Computed values

Within r2SCAN meta-GGA, TiNiRuPt (space group Pmmm) is found to have a ħω_p of 4.67 eV, an rms band velocity at the Fermi level of 3.61 ×10⁵ m/s, a bulk resistivity × electron mean free path of 9.14 ×10⁻¹⁶ Ω m², a plasma frequency along the direction where it is lowest of 3.99 eV, a largest intraband plasma frequency of 5.45 eV and an electrical resistivity times electron mean free path (ρ·λ) for transport along the best axis of 6.70 ×10⁻¹⁶ Ω m².
Within r²SCAN with spin–orbit coupling, S2Cl2 (space group Fdd2) is found to have a valence-band spin splitting of 0.00 meV and an energy separation of the spin-split conduction bands of 2 meV.
Within DFT (PBEsol), WNi2B2 (space group C2/m) is found to have a mass density of 11.32 g/cm3, an E_hull (compound itself excluded from the hull) of 83 meV/atom and a Fermi-level density of states of 0.45 per eV per atom.
Y2Cu3 (space group Cmcm) was studied in r2SCAN meta-GGA, where its bulk modulus B equals 77 GPa.
Within r²SCAN+U, MnTiWO6 (space group P-31c) is found to have an O 2p electron count per atom (filled states) of 4.9 and a DOS-weighted average of E − E_VBM over occupied O 2p states of -3.42 eV.
Within HSE06 with spin–orbit coupling, p-type carriers in Ba4Zr3TiO12 (space group I4mm) is found to have a Seebeck coefficient α for a doping density of 1e+18/cm³ at 900 K of 836 μV/K, a Seebeck coefficient α for a doping density of 1e+19/cm³ at 900 K of 638 μV/K, a Seebeck coefficient α for a doping density of 1e+20/cm³ at 900 K of 440 μV/K and a Seebeck coefficient α for a doping density of 1e+21/cm³ at 900 K of 242 μV/K.
Within r2SCAN meta-GGA, BaIr2B2 (space group I4/mmm) is found to have a modulus of rigidity (G) of 67.0 GPa, an elastic modulus (E) of 167 GPa, a Poisson ratio of 0.25, a mass density of 10.2 g/cm3, a bulk modulus (K) of 98.5 GPa and a universal anisotropy factor A_U of 2.6.
Within r²SCAN with spin–orbit coupling, holes in CuAl2AsSe2 (space group I-4m2) (remark: The undoped crystal's own electrons and holes change the coefficient by 10 μV/K or more up to 10¹⁸ per cm³ at 900 K, and the second set's often at heavier doping and lower temperature too. Those values hang on the gap, and on giving electrons and holes the same relaxation time. r2SCAN usually makes a gap too narrow. HSE06 gives these bands a gap of 1.77 eV) is found to have a Seebeck coefficient α for a doping density of 1e+18/cm³ at 300 K of 568 μV/K, a Seebeck coefficient α for a doping density of 1e+19/cm³ at 300 K of 373 μV/K, a Seebeck coefficient α for a doping density of 1e+20/cm³ at 300 K of 195 μV/K and a Seebeck coefficient α for a doping density of 1e+21/cm³ at 300 K of 82 μV/K.
Within r²SCAN, harmonic, Zr5Al3N (space group P63/mcm) is found to have a softest optical mode frequency at the Γ point (r2SCAN, negative for an unstable mode) of 22 1/cm, a r2SCAN maximum zone-center phonon frequency without the nonanalytic correction of 570 1/cm, a lowest r2SCAN phonon frequency at zone-boundary points q = G/2 (negative if imaginary) of 30 1/cm, a largest imaginary phonon frequency (r2SCAN, given as negative, 0 if none) of 0 1/cm, a max. phonon freq. (r2SCAN) of 570 1/cm and a mean phonon wavenumber at the r²SCAN level of 222 1/cm.
Within AM05, HfTa2SiC4 (space group P3m1) is found to have a density of states N(E) averaged over approximately E_F ± 0.2 eV of 0.201 states/eV per atom.
Within RS-DDH, a neutral Ag-on-W antisite defect (4-fold site) in YAgW2O8 (space group C2/m) (24-atom host supercell) is found to have a total magnetic moment per cell of 1 μ_B and a highest spin moment of any atom of 0.278 μ_B.
Ni4Pt5Ag (space group P4/mmm) was studied in r²SCAN with spin–orbit coupling, where its spin-only magnetisation equals 0.46 T.